DFT results

When LaY(BO$_3$)$_2$ (space group R$\bar{3}$) is calculated with PBEsol, at the ground state's structure, the estimated energy separation from the Ce³⁺ 5d state to the conduction band minimum is 0.92 eV.

We ran PBEsol, at the ground state's structure on Rb2GdScO4 (space group P2/c) and found that its estimated energy separation from the Ce³⁺ 5d state to the conduction band minimum is 0.21 eV.

We ran r²SCAN+U, at the ground state's structure on Y$_7$H$_2$O$_7$F$_5$ (space group P$\bar{1}$) and found that its estimated energy separation from the Ce³⁺ 5d state to the conduction band minimum is 0.84 eV.

We ran r²SCAN+U, at the ground state's structure on langasite-type Sr$_3$Al$_3$TaSi$_2$O$_{14}$ and found that its estimated energy separation from the Ce³⁺ 5d state to the conduction band minimum is 0.99 eV.